First-principles data

Y₂PdCuGa₄ (Amm2, #38)
functional: r2SCAN meta-GGA
temperature coefficient of resistivity at 300 K: 0.36 % per K
volume resistivity at 77 K: 5.1 μΩ cm
300 K resistivity of a 8 nm line along the most conductive of the three axes: 45 μΩ cm
current-weighted carrier mean free path ℓ (300 K): 10 nm
Drude relaxation time at 300 K: 15 fs
κ_e (Wiedemann–Franz, 300 K): 25 W/m-K

ScRh₃ (Pm-3m, #221)
functional: r2SCAN meta-GGA
temperature coefficient of resistivity at 300 K: 0.36 % per K
volume resistivity at 77 K: 2.1 μΩ cm
300 K resistivity of a 8 nm line along the most conductive of the three axes: 25 μΩ cm
current-weighted carrier mean free path ℓ (300 K): 6.6 nm
Drude relaxation time at 300 K: 9.7 fs
κ_e (Wiedemann–Franz, 300 K): 52 W/m-K

ZrTaN (P4/nmm)
functional: r2SCAN meta-GGA
temperature coefficient of resistivity at 300 K: 0.41 % per K
volume resistivity at 77 K: 2.4 μΩ cm
300 K resistivity of a 8 nm line along the most conductive of the three axes: 32 μΩ cm
current-weighted carrier mean free path ℓ (300 K): 6.5 nm
Drude relaxation time at 300 K: 8.4 fs
κ_e (Wiedemann–Franz, 300 K): 35 W/m-K

Y₂PSe (R-3m, #166)
functional: r2SCAN meta-GGA
temperature coefficient of resistivity at 300 K: 0.37 % per K
volume resistivity at 77 K: 2.5 μΩ cm
300 K resistivity of a 8 nm line along the most conductive of the three axes: 36 μΩ cm
current-weighted carrier mean free path ℓ (300 K): 10 nm
Drude relaxation time at 300 K: 13 fs
κ_e (Wiedemann–Franz, 300 K): 41 W/m-K

CaCoSi (P4/nmm, #129)
functional: r2SCAN meta-GGA
temperature coefficient of resistivity at 300 K: 0.38 % per K
volume resistivity at 77 K: 3.0 μΩ cm
300 K resistivity of a 8 nm line along the most conductive of the three axes: 32 μΩ cm
current-weighted carrier mean free path ℓ (300 K): 8.8 nm
Drude relaxation time at 300 K: 16 fs
κ_e (Wiedemann–Franz, 300 K): 36 W/m-K

NiAs-type TiAs (P6₃/mmc, #194)
functional: r2SCAN meta-GGA
temperature coefficient of resistivity at 300 K: 0.38 % per K
volume resistivity at 77 K: 4.0 μΩ cm
300 K resistivity of a 8 nm line along the most conductive of the three axes: 28 μΩ cm
current-weighted carrier mean free path ℓ (300 K): 4.2 nm
Drude relaxation time at 300 K: 12 fs
κ_e (Wiedemann–Franz, 300 K): 22 W/m-K

DyPd2Si2 (I4/mmm)
functional: r2SCAN meta-GGA
temperature coefficient of resistivity at 300 K: 0.37 % per K
volume resistivity at 77 K: 2.4 μΩ cm
300 K resistivity of a 8 nm line along the most conductive of the three axes: 16 μΩ cm
current-weighted carrier mean free path ℓ (300 K): 8.4 nm
Drude relaxation time at 300 K: 11 fs
κ_e (Wiedemann–Franz, 300 K): 51 W/m-K

Ca2Pt3CuSi4 (P-4m2)
functional: PBEsol+SOC
temperature coefficient of resistivity at 300 K: 0.36 % per K
volume resistivity at 77 K: 5.5 μΩ cm
300 K resistivity of a 8 nm line along the most conductive of the three axes: 33 μΩ cm
current-weighted carrier mean free path ℓ (300 K): 5.0 nm
Drude relaxation time at 300 K: 7.7 fs
κ_e (Wiedemann–Franz, 300 K): 24 W/m-K